Simulation summary

crystal, theory, remark, result
Pd (111)/GaS monolayer, r2SCAN+rVV10, -, unrelaxed work of separation W_sep 1.14 J/m^2; interfacial separation d_int 2.22 Å; contact work function 5.36 eV; change in E_vac after adding the 2D layer -0.677 eV
Sc (0001)/SnSe monolayer, r2SCAN+rVV10, the sheet didn't stay whole, unrelaxed work of separation W_sep 4.26 J/m^2; contact work function 3.73 eV; change in E_vac after adding the 2D layer 0.873 eV
monolayer PtTe2 on VTe2, r2SCAN+rVV10, -, unrelaxed work of separation W_sep 0.299 J/m^2; interfacial separation d_int 3.541 Å; contact work function 4.827 eV; change in E_vac after adding the 2D layer -0.242 eV
monolayer BiOI on Mg(0001), r2SCAN+rVV10, -, unrelaxed work of separation W_sep 0.252 J/m^2; interfacial separation d_int 3.52 Å; contact work function 3.90 eV; change in E_vac after adding the 2D layer 0.308 eV
NbS2/WSi2N4 monolayer, r2SCAN+rVV10, -, unrelaxed work of separation W_sep 0.342 J/m^2; interfacial separation d_int 3.295 Å; contact work function 6.281 eV; change in E_vac after adding the 2D layer -1.062 eV
Ru (0001)/GeS monolayer, r2SCAN+rVV10, the sheet didn't stay whole, unrelaxed work of separation W_sep 1.923 J/m^2; interfacial separation d_int 2.177 Å; contact work function 5.212 eV; change in E_vac after adding the 2D layer -1.135 eV
Bi (0001)/WSSe monolayer (Se side down), r2SCAN+rVV10, -, unrelaxed work of separation W_sep 0.269 J/m^2; interfacial separation d_int 3.51 Å; contact work function 3.91 eV; change in E_vac after adding the 2D layer 0.655 eV
Nb (100)/WSSe monolayer (Se side down), r2SCAN+rVV10, -, unrelaxed work of separation W_sep 1.366 J/m^2; interfacial separation d_int 2.384 Å; contact work function 3.634 eV; change in E_vac after adding the 2D layer 1.052 eV
monolayer MoSe2 on Pb(110), r2SCAN+rVV10, -, unrelaxed work of separation W_sep 0.450 J/m^2; interfacial separation d_int 3.007 Å; contact work function 3.765 eV; change in E_vac after adding the 2D layer 0.538 eV
CoSi2 (110)/Sb2Te3 monolayer, r2SCAN+rVV10, the sheet didn't stay whole, unrelaxed work of separation W_sep 0.959 J/m^2; interfacial separation d_int 2.47 Å; contact work function 5.01 eV; change in E_vac after adding the 2D layer -0.478 eV
W (110)/GeS monolayer, r2SCAN+rVV10, the sheet didn't stay whole, unrelaxed work of separation W_sep 3.22 J/m^2; interfacial separation d_int 2.23 Å; contact work function 4.91 eV; change in E_vac after adding the 2D layer -0.276 eV
monolayer TiS3 on PtTe, r2SCAN+rVV10, -, unrelaxed work of separation W_sep 0.369 J/m^2; interfacial separation d_int 3.237 Å; contact work function 4.781 eV; change in E_vac after adding the 2D layer 0.281 eV
monolayer HfS2 on W(100), r2SCAN+rVV10, -, unrelaxed work of separation W_sep 2.493 J/m^2; interfacial separation d_int 1.943 Å; contact work function 4.199 eV; change in E_vac after adding the 2D layer 0.912 eV
Sn (100)/HfSe2 monolayer, r2SCAN+rVV10, -, unrelaxed work of separation W_sep 0.391 J/m^2; interfacial separation d_int 3.28 Å; contact work function 4.22 eV; change in E_vac after adding the 2D layer 0.731 eV
1T-TaSe2/GaS monolayer, r2SCAN+rVV10, -, unrelaxed work of separation W_sep 0.261 J/m^2; interfacial separation d_int 3.331 Å; contact work function 4.843 eV
monolayer HfSe2 on Sb(0001), r2SCAN+rVV10, -, unrelaxed work of separation W_sep 0.248 J/m^2; interfacial separation d_int 3.40 Å; contact work function 4.34 eV; change in E_vac after adding the 2D layer 0.614 eV